Simulation summary

| Crystal | Symmetry | Functional | Result |
|---|---|---|---|
| NiInNbSe$_{3}$ | P2$_{1}$/m, No. 11 | r2SCAN meta-GGA | unit cell volume (Z = 2) 273.4 Å³ |
| PbSb2O6-type CaSb2O6 | P-31m | DFT (PBE) | cell volume V (9 atoms) 125.2 Å³ |
| Al$_{2}$GeC$_{2}$ | P$\bar{3}$m1, No. 164 | r2SCAN meta-GGA | volume of the conventional unit cell (Z = 1) 63.00 Å³ |
| HfCuSi$_{2}$ | P4/nmm, No. 129 | SevenNet-l3i5 (machine-learned potential) | conventional cell volume 122.1 Å³; number of formula units Z 2 |
| ReV2S6 | #8 | vdW-DF3-opt2 | volume of the unit cell (18 atoms) 300.4 Å³ |
| MnNi$_{2}$Al | P4/mmm, No. 123 | DFT-LDA | unit cell volume 44.98 Å³; number of atoms in the cell 4 |
| CuAuGe | I$\bar{4}$m2, No. 119 | r2SCAN meta-GGA | unit cell volume (Z = 10) 524.4 Å³; volume per atom 17.48 Å³ |
| Co$_{3}$Pd | Immm, No. 71 | r2SCAN meta-GGA | unit cell volume (Z = 2) 96.16 Å³; volume per atom 12.02 Å³ |
| IrAuSn$_{4}$ | P4/mmm, No. 123 | DFT (PBEsol) | unit-cell volume (6 atoms) 137.1 Å³ |
| Cd3ZnS3Se | Ima2 | Stillinger-Weber (force field) | volume of the unit cell 776.1 Å³; number of formula units Z 4; volume per atom 24.25 Å³ |
| Zr$_{2}$TaC$_{2}$ | Pmmm, No. 47 | r2SCAN meta-GGA | cell volume 145.5 Å³; number of formula units Z 2; volume per atom 14.55 Å³ |
| Ru3PtVSi5 | P4mm | r2SCAN meta-GGA | unit-cell volume 127.6 Å³; number of formula units Z 1 |
| Nb$_{2}$V$_{3}$Fe | P6$_{3}$/mmc, No. 194 | PET-OMat-S (machine-learned potential) | cell volume V (Z = 2) 176.8 Å³ |
| SnSi$_{4}$C$_{5}$ | R3m, No. 160 | GFN1-xTB (tight binding) | unit cell volume (hexagonal axes) 349.5 Å³; number of formula units Z 3; volume per atom 11.65 Å³ |
| Ni3NbO6 | P-1 | r2SCAN+U | cell volume 824.0 Å³; number of formula units Z 8; volume per atom 10.30 Å³ |
| gamma-Si3N4 | Fd-3m | DFT (PBE) | unit cell volume 472.6 Å³; number of formula units Z 8 |
| TlNbI$_{3}$Br$_{2}$Cl | P1, No. 1 | r2SCAN+rVV10 | volume of the conventional unit cell (8 atoms) 293.5 Å³; volume per atom 36.69 Å³ |
| Y6AsP4Bi | C2/m | DFT (PBEsol) | unit-cell volume 565.8 Å³; number of atoms in the cell 24 |
| K$_{2}$Cu$_{2}$Te$_{5}$ | Cmcm, No. 63 | r2SCAN+rVV10 | cell volume 1043 Å³; number of formula units Z 4 |
| GaAlP$_{2}$ | P$\bar{4}$m2, No. 115 | WC | unit cell volume 81.17 Å³; number of formula units Z 1 |
| AuPt$_{2}$ | P$\bar{3}$m1, No. 164 | LAK | unit cell volume (3 atoms) 51.03 Å³; volume per atom 17.01 Å³ |
| MgCdZn$_{4}$S$_{2}$Se$_{4}$ | P1, No. 1 | HSE06 hybrid DFT | volume of the unit cell 280.9 Å³; number of formula units Z 1 |
| Ba2CoCuO6 | P-3m1 | SevenNet-0 (machine-learned potential) | conventional cell volume (Z = 1) 139.9 Å³; volume per atom 13.99 Å³ |
| TiCo2Si6 | P-3m1 | DFT (PBEsol) | conventional cell volume (Z = 1) 123.8 Å³ |
| SrYAgS$_{3}$ | Pnma, No. 62 | r2SCAN meta-GGA | unit cell volume (Z = 4) 564.2 Å³ |
| NaIrSe$_{2}$ | P$\bar{3}$m1, No. 164 | DFT (PBEsol) | unit-cell volume (Z = 1) 81.47 Å³ |
| LaMgPdSi$_{2}$ | P4/nmm, No. 129 | r2SCAN+rVV10 | conventional cell volume 199.1 Å³; number of atoms in the cell 10 |
| monoclinic Sr$_{2}$ScSbO$_{6}$ | - | r2SCAN+rVV10 | cell volume V (20 atoms) 258.4 Å³; volume per atom 12.92 Å³ |
| Ca$_{2}$ZnN$_{2}$ | I4/mmm, No. 139 | DFT (PBEsol) | cell volume 157.1 Å³; number of atoms in the cell 10; volume per atom 15.71 Å³ |
| Ge$_{2}$Se$_{5}$ | C2, No. 5 | r2SCAN+rVV10 | volume of the unit cell 3795 Å³; number of formula units Z 20 |
| SmBi$_{3}$S$_{6}$ | P2$_{1}$/m, No. 11 | r2SCAN+rVV10 | unit cell volume 507.2 Å³; number of formula units Z 2 |
| TlZrS2Cl | P21/m | r2SCAN meta-GGA | volume of the unit cell 269.8 Å³; number of formula units Z 2 |